Ca₄RhAu (#123) by r2SCAN -> real part of the dielectric function at 633 nm -11, optical dielectric constant (imaginary part, 633 nm) 15
Ca₂ZnGa₆ (#12) by r2SCAN -> real part of the dielectric function at 633 nm -12, optical dielectric constant (imaginary part, 633 nm) 29
CaCu₃Si₂ (#12) by r2SCAN -> real part of the dielectric function at 633 nm -7.1, optical dielectric constant (imaginary part, 633 nm) 11
V₂Fe₃Zn (#123) by r2SCAN -> real part of the dielectric function at 633 nm 1.5, optical dielectric constant (imaginary part, 633 nm) 30
BaAg7Al5 (Imm2) by r2SCAN -> real part of the dielectric function at 633 nm -13, optical dielectric constant (imaginary part, 633 nm) 21
ScMnCoGe₂ (#119) by r2SCAN -> real part of the dielectric function at 633 nm 2.0, optical dielectric constant (imaginary part, 633 nm) 18
Ru₂ZnSi (#225) by r2SCAN -> real part of the dielectric function at 633 nm -2.1, optical dielectric constant (imaginary part, 633 nm) 4.0
SrNi₃In₂ (#191) by r2SCAN -> real part of the dielectric function at 633 nm -5.5, optical dielectric constant (imaginary part, 633 nm) 8.4
HfVAl₆ (#123) by r2SCAN -> real part of the dielectric function at 633 nm 17, optical dielectric constant (imaginary part, 633 nm) 22
Y₂Zn₁₂Ga₅ (#166) by r2SCAN -> real part of the dielectric function at 633 nm -10, optical dielectric constant (imaginary part, 633 nm) 35
Sc₂Pd₇Au₃ (#69) by r2SCAN -> real part of the dielectric function at 633 nm -0.02, optical dielectric constant (imaginary part, 633 nm) 22
Ni₄ZnSi (#12) by r2SCAN -> real part of the dielectric function at 633 nm -7.4, optical dielectric constant (imaginary part, 633 nm) 13